DFT results

Within r2SCAN, Cu₂BeSnSe₄ (I-4, tetragonal) is found to have a compression modulus of 68 GPa.

MgYCu₂ (Fm-3m, cubic) was studied in PBEsol, where its compression modulus equals 78 GPa.

Within r2SCAN, TiVMo (Imma, orthorhombic) is found to have a compression modulus of 183 GPa.

Y₂Cu₂Ge₃ (Cmcm, orthorhombic) was studied in r2SCAN, where its compression modulus equals 102 GPa.

Within r2SCAN, TaAgAu (P4/nmm, tetragonal) is found to have a compression modulus of 154 GPa.

LiNi₄O₅ (C2/m, monoclinic) was studied in r2SCAN+U, where its compression modulus equals 182 GPa.

Within r2SCAN, BaPt₂In₅ (Immm, orthorhombic) is found to have a compression modulus of 68 GPa.

Within r2SCAN+rVV10, Sb₂OTe₂ (C2/m, monoclinic) is found to have a compression modulus of 27 GPa.